Q: What does LDA give for AgCu<sub>5</sub> (P-62m, no. 189) (cell parameters taken from AgZn<sub>5</sub>)?
A: The near-Fermi-level density of states (DOS, window half-width ≈ 0.2 eV) is 0.310 states/eV per atom.

Q: What does r2SCAN give for Al<sub>4</sub>N<sub>3</sub>As (Pmm2, no. 25)?
A: The lowest Γ-point phonon frequency excluding acoustic modes (imaginary reported as negative) is 134.6 cm⁻¹.

Task: estimate the r2SCAN result for CuZnSe<sub>2</sub> (Cm, no. 8).
Answer: visible transmittance T<sub>vis</sub> at a film thickness of 10 nm 89 %, hyperbolic bandwidth 0.00 eV and mean interband ε″ (800–2500 nm) 12

Task: estimate the r2SCANh result for hexagonal chromium monohydride (P6<sub>3</sub>/mmc, no. 194).
Answer: spin magnetic moment μ<sub>S</sub> on the chromium atom 2.95 μB

Q: What does r2SCAN+rVV10 give for the (20-1) surface of Sb2S3 (C2/m) (ending in SbS over SbS and S)?
A: The surface formation energy is 0.21 J/m².

Q: What does r2SCANh give for Ba<sub>3</sub>ScBi<sub>3</sub> (C2/m, no. 12)?
A: The E<sub>form</sub> is -1.14 eV per atom.

Task: estimate the r2SCAN+rVV10 result for La<sub>2</sub>C (Cmce, no. 64).
Answer: main component V<sub>zz</sub> of the EFG tensor at La -11.5 ×10²¹ V/m², La-site field-gradient asymmetry parameter 0.36, magnitude of the La quadrupole coupling constant 57.1 MHz, highest pure quadrupole resonance frequency of lanthanum 12.1 MHz, main component V<sub>zz</sub> of the EFG tensor at C 0.24 ×10²¹ V/m² and C-site field-gradient asymmetry parameter 0.45

Task: estimate the HSE06 result for La<sub>3</sub>Y<sub>3</sub>Bi<sub>3</sub>Te<sub>2</sub>Se (Cm, no. 8).
Answer: near-Fermi-level density of states (DOS, window half-width ≈ 0.4 eV) 0.389 states/eV per atom and enthalpy of mixing ΔH<sub>mix</sub> from the R3m end members LaYBiTe and LaYBiSe 6.902 meV/atom

Q: What does r2SCAN+rVV10 give for Rb<sub>2</sub>NiMnSe<sub>4</sub> (Fddd, no. 70)?
A: The Se 4p electron count per atom (filled states) is 4.8 and the centroid of the occupied Se 4p PDOS (E<sub>F</sub> = 0) is -2.46 eV.

Task: estimate the PBEsol result for HfTiCu (I4mm, no. 107) ([100] axis strained uniaxially by +1.5%).
Answer: atomic volume 16.5 Å3/atom

Q: What does r2SCAN+rVV10 with HSE06 band edges give for Ce<sub>Hf</sub> in hafnium disulfide (P6<sub>3</sub>/mmc, no. 194) (Δμ at the growth limit of lowest defect ΔH<sub>f</sub>)?
A: The energy of defect formation with the Fermi level at the gap centre is 1.22 eV.

Q: What does r2SCAN+rVV10 give for Y<sub>4</sub>SnAsTe<sub>2</sub> (P2/m, no. 10)?
A: The elastic constant C<sub>44</sub> is 56.6 GPa, the elastic constant C<sub>55</sub> is 55.4 GPa, the elastic constant C<sub>66</sub> is 44.3 GPa, the elastic constant C<sub>15</sub> is -19.2 GPa, the elastic constant C<sub>25</sub> is 19.8 GPa and the elastic constant C<sub>35</sub> is 0.8 GPa.

Q: What does HSE06 give for a (0 1 0)-oriented surface of beta-lithium hexafluorotitanate(III) (top layer 3 Li, then Li<sub>6</sub>F<sub>12</sub>, from the bulk band edges)?
A: The CBM depth below vacuum is 1.74 eV.

Task: estimate the r2SCAN result for CeNH (F-43m, no. 216).
Answer: distance to the convex hull 0.0 meV/atom, cohesive energy E<sub>c</sub> 4.90 eV per atom and crystal density 6.46 g/cm^3

Task: estimate the r2SCAN+rVV10 result for Rb<sub>2</sub>MgHg<sub>2</sub>Se<sub>4</sub> (C2/m, no. 12).
Answer: closest Hg–Se contact distance 2.59 Å, closest Mg–Se contact distance 2.75 Å and closest Rb–Se contact distance 3.47 Å

Task: estimate the r2SCAN result for Cd<sub>5</sub>(BO<sub>3</sub>)<sub>3</sub>F (Cm, no. 8).
Answer: elastic shear modulus 30.7 GPa, Young modulus 84.4 GPa, Poisson coefficient 0.37, crystal density 5.82 g/cm^3, bulk modulus under hydrostatic loading 110 GPa and Ranganathan–Ostoja-Starzewski anisotropy index 0.55

Task: estimate the r2SCAN result for Sc<sub>4</sub>Pd<sub>3</sub>Pt<sub>2</sub> (C2/m, no. 12).
Answer: elastic constant C<sub>44</sub> 36.5 GPa, elastic constant C<sub>55</sub> 39.1 GPa, elastic constant C<sub>66</sub> 55.0 GPa, elastic constant C<sub>15</sub> 21.6 GPa, elastic constant C<sub>25</sub> -14.6 GPa and elastic constant C<sub>35</sub> -12.5 GPa

Task: estimate the r2SCAN result for IrGe (Pnma).
Answer: magnetization M 0.00 μB/atom

Q: What does r2SCAN+U give for MnSc2TeO8 (Cmmm)?
A: The root-mean-square displacement of Mn along one axis at 298 K is 0.055 Å, the root-mean-square displacement of Sc along one axis at 298 K is 0.064 Å, the root-mean-square displacement of Te along one axis at 298 K is 0.051 Å and the root-mean-square displacement of O along one axis at 298 K is 0.074 Å.

Q: What does r2SCAN+D3(BJ) give for NbSn<sub>3</sub>S<sub>8</sub> (P-3m1, no. 164) (under 0.5 GPa pressure)?
A: The lowest Γ-point phonon frequency excluding acoustic modes (imaginary reported as negative) is -71.64 cm⁻¹.

Task: estimate the r2SCAN result for Sr<sub>5</sub>Ca<sub>3</sub>Si<sub>4</sub> (Pm, no. 6) (remark: signs depend on the cell's orientation).
Answer: e<sub>11</sub> -0.05 C m⁻², e<sub>12</sub> 0.12 C m⁻², e<sub>13</sub> 0.12 C m⁻², e<sub>15</sub> 0.02 C m⁻², e<sub>24</sub> -0.13 C m⁻² and e<sub>26</sub> 0.08 C m⁻²

Task: estimate the r2SCAN+rVV10 result for SrAl2Te4 (P4/nbm) (at 600 K).
Answer: κ<sub>L</sub> 1.0 W/mK, κ<sub>L</sub> (isotopically pure) 1.0 W/mK, polycrystalline lattice thermal conductivity (100 nm grain size) 0.83 W/mK, lattice thermal diffusivity 0.82 mm²/s, isochoric heat capacity Cv 1.24 MJ/(m³ K) and heat-capacity-weighted mean anharmonic linewidth relative to frequency (%) 2.9

Task: estimate the r2SCAN+U result for Hg-1223 (Hg-1223).
Answer: max. atomic-sphere spin moment m<sub>s</sub> 0.55 μB

Q: What does PBEsol+U give for InMnVF6 (P312) (-3.6% uniaxial strain along [11-20], other dimensions held)?
A: The largest local magnetic moment (spin contribution) is 4.669 μB.

Task: estimate the r2SCAN result for YBaCuFeO<sub>5</sub> (P4mm, no. 99) ([001] axis strained uniaxially by +2%) (remark: not the ground state).
Answer: lowest Γ-point phonon frequency excluding acoustic modes (imaginary reported as negative) 87.66 cm⁻¹

Task: estimate the r2SCAN+rVV10 result for C<sub>8</sub>H<sub>8</sub>Cu<sub>3</sub>Na<sub>2</sub>O<sub>16</sub> (P-1, no. 2).
Answer: calculated VBM–CBM gap 1.22 eV

Task: estimate the r2SCAN result for La<sub>2</sub>Ni<sub>3</sub>RhGe<sub>4</sub> (P-4m2, no. 115).
Answer: Rh 4d electron count per atom (filled states) 8.3, centroid of the occupied Rh 4d PDOS (E<sub>F</sub> = 0) -2.84 eV, Ge 4s electron count per atom (filled states) 1.4, centroid of the occupied Ge 4s PDOS (E<sub>F</sub> = 0) -8.94 eV, Ge 4p electron count per atom (filled states) 2.9 and centroid of the occupied Ge 4p PDOS (E<sub>F</sub> = 0) -3.27 eV

Q: What does r2SCAN give for YNbPt<sub>2</sub>Sn<sub>2</sub> (Pmn2<sub>1</sub>, no. 31) (remark: signs depend on the cell's orientation)?
A: The bare electronic contribution to r<sub>51</sub> is -0.27 pm/V, the bare electronic contribution to r<sub>33</sub> is 0.40 pm/V, the bare electronic contribution to r<sub>13</sub> is -0.27 pm/V, the bare electronic contribution to r<sub>23</sub> is 0.49 pm/V and the bare electronic contribution to r<sub>42</sub> is 0.48 pm/V.

Task: estimate the r2SCAN result for neutral V<sub>Zn</sub> in Zn<sub>4</sub>Se<sub>3</sub>S (P-43m, no. 215) (Zn-rich).
Answer: ΔE<sub>f</sub> 3.87 eV

Task: estimate the r2SCAN result for SrTiSi<sub>2</sub>O<sub>7</sub> (Cmcm, no. 63) (temp. 600 K).
Answer: median group velocity of heat-carrying phonons along the direction of lowest thermal conductivity 2.7 km/s and τ<sub>median</sub> of heat carriers along the axis of smallest κ 2.5 ps

Q: What does r2SCAN+U give for a (0 0 1)-oriented surface of Ruddlesden-Popper Sr<sub>3</sub>Fe<sub>2</sub>O<sub>6</sub> (top layer O, then Sr, from the bulk band edges)?
A: The surface ionization potential is 4.28 eV.

Q: What does r2SCAN give for Ag6ThF12 (R-3, #148)?
A: The Ag 4d partial density of states at the Fermi level per eV per Ag atom is 1.17, the Th 6d partial density of states at the Fermi level per eV per Th atom is 0.025, the Th 5f partial density of states at the Fermi level per eV per Th atom is 0.019 and the F 2p partial density of states at the Fermi level per eV per F atom is 0.24.